Formula	Symmetry	Case	Theory	Remark	Result
W2Co	I4/mcm, No. 140	-	r²SCAN	The state that began with all its spins parallel has lost its moments, and lies 2.5 meV per spin above this order in r2SCAN, which is far less than parallel spins do in the model. So its spins don't follow the model, and none of these values can be relied on	width of the magnon spectrum 191 meV; speed of the fastest magnons 66 km/s
SrPt2Zn2	I4/mmm, No. 139	-	r²SCAN	-	strontium electric field gradient (V_zz) -5.65 ×10²¹ V/m²; η_Q(Sr) 0.00; magnitude of the Sr quadrupole coupling constant 41.7 MHz; highest-frequency Sr NQR line 6.95 MHz; zinc electric field gradient (V_zz) -3.16 ×10²¹ V/m²; η_Q(Zn) 0.00
LaAuO2	P6_3/mmc, No. 194	-	r²SCAN	-	compression modulus 106 GPa
Sr3ScIrO6	R-3c	-	r²SCAN	-	max. polar LO freq. 638 cm^-1
Y7InO12	Pm, No. 6	-	r²SCAN	-	cell volume per atom 12.8 Å³ per atom
In0.5Ga0.5As/In0.625Al0.375P on InP(001)	-	-	HSE06 with spin–orbit coupling	-	CBO (In0.625Al0.375P − In0.5Ga0.5As) 0.793 eV; VBO (In0.5Ga0.5As − In0.625Al0.375P) 0.492 eV; theoretical E_g(In0.5Ga0.5As) 0.652 eV; theoretical E_g(In0.625Al0.375P) 1.94 eV
BaMn2F6	P-31m, No. 162	(10-10) surface plane, terminated by a half-occupied layer of BaF2, with Mn beneath	r²SCAN+U	-	surface energy per unit area 0.59 J m⁻²
hexagonal K3As(0001) contacted by hexagonal NbSi2(0001)	-	-	r²SCAN+rVV10 with HSE06 band edges	this method failed a lab check: a barrier's change between two metals on one substrate	Schottky barrier height for electrons -0.24 eV; Schottky barrier height for holes 0.97 eV
NaBiSe2	P4_12_12, No. 92	(001) surface plane	r²SCAN+rVV10	-	surface energy per unit area 0.39 J m⁻²
Pd8SnGe	C2/m, No. 12	-	LDA (VWN)	-	electronic DOS in a window of about ±0.4 eV centered on the Fermi energy 0.517 states/eV per atom
Ba2LaTaO6	R-3, No. 148	+0.8% uniaxial deformation along [1-100]	GGA-PBEsol	doubtful: the cells may differ in a second way, such as a distortion that only some of them made, so their differences needn't come from the stated change	lowest zone-center optical phonon frequency (negative if imaginary) 67.31 cm^-1
Rh2P	Fm-3m, No. 225	-	r²SCAN	without LO-TO splitting	ω_max(Γ) 325 cm^-1
PtAg3	Pm-3m, No. 221	-	HSEsol	-	lowest zone-center optical phonon frequency (negative if imaginary) 118.0 cm^-1
anti-Ruddlesden-Popper Ca4P2O(110) covered by trigonal MgI2(01-11)	-	-	r²SCAN+rVV10 with HSE06 band edges	-	VBO (MgI2 − Ca4P2O) -2.55 eV; CBO (MgI2 − Ca4P2O) -0.450 eV
Y4PuSe5	Immm, No. 71	-	r²SCAN	-	average Y Bader charge 1.71 e; average Pu Bader charge 1.31 e; average Se Bader charge -1.63 e
CaHgGa2Cl8	R-3, No. 148	-	r²SCAN+rVV10	-	m_h (∥ ab) 5.5 m0